Simulation summary

| crystal | space group | case | functional | calculated VBM–CBM gap [eV] |
|---|---|---|---|---|
| In3SbTe2 | Immm | (100) surface, 4.3 Å film | DFT (LDA) | 0.0 |
| Ca2PdGe | Amm2 | - | hybrid DFT (HSE06) | 0.0 |
| CdCoMn2Ti2O8 | Imm2 | - | r2SCAN+U | 0.8 |